{"formula": "AlSCl", "sg": "C2/m", "xc": "r²SCAN with spin–orbit coupling", "valence spin splitting [meV]": 0.00, "valence spin splitting coefficient α [eV Å]": 0.00, "conduction spin splitting [meV]": 0.00, "conduction spin splitting coefficient α [eV Å]": 0.00}
{"formula": "AlFe3", "sg": "R-3m", "xc": "r2SCAN", "permittivity at 633 nm (ε1)": -7.1, "permittivity at 633 nm (ε2)": 21}
{"formula": "CaMgZn", "sg": "Pbcm", "xc": "r2SCAN", "field gradient Vzz (Ca) [×10²¹ V/m²]": -1.20, "field gradient's asymmetry (Ca)": 0.92, "quadrupole coupling size (Ca) [MHz]": 1.18, "highest NQR line (Ca) [MHz]": 0.231, "field gradient Vzz (Mg) [×10²¹ V/m²]": 0.94, "field gradient's asymmetry (Mg)": 0.51}
{"formula": "wurtzite InN", "sg": "P63mc", "case": "+1.5% shear strain between [1-100] and [0001]", "xc": "HSE12s", "theoretical band gap [eV]": 0.8, "measured": "unstrained InN (P63mc): band gap 0.68 eV (300 K, direct)"}
{"formula": "ZnCu2NiSc4", "sg": "R-3m", "xc": "r2SCAN", "shear modulus [GPa]": 46.4, "Young's modulus [GPa]": 120, "Poisson ratio": 0.29, "density [g/cm³]": 5.27, "hydrostatic bulk modulus [GPa]": 96.3, "universal anisotropy index": 0.21}
{"formula": "C16H16CuO4", "sg": "P-1", "xc": "r²SCAN+rVV10 shifted to the HSE06 gap", "refractive index at long wavelengths": 1.75, "electronic permittivity": 3.06, "refractive index at 589 nm": 1.79, "birefringence at long wavelengths": 0.198, "birefringence at 589 nm": 0.223, "Abbe number": 23}
{"formula": "Pb2Te3", "sg": "C2/c", "xc": "r²SCAN+rVV10", "electrons per atom (filled shells, Pb 6s)": 1.9, "band centre from the valence band top (filled shells, Pb 6s) [eV]": -7.87, "electrons per atom (filled shells, Pb 6p)": 1.8, "electrons per atom (filled shells, Te 5s)": 1.8, "band centre from the valence band top (filled shells, Te 5s) [eV]": -10.95, "electrons per atom (filled shells, Te 5p)": 4.3}
{"formula": "TlPuSn2Cl8", "sg": "P-1", "xc": "r²SCAN+U", "field gradient Vzz (Tl) [×10²¹ V/m²]": -7.80, "field gradient's asymmetry (Tl)": 0.52, "field gradient Vzz (Sn) [×10²¹ V/m²]": -15.2, "field gradient's asymmetry (Sn)": 0.26}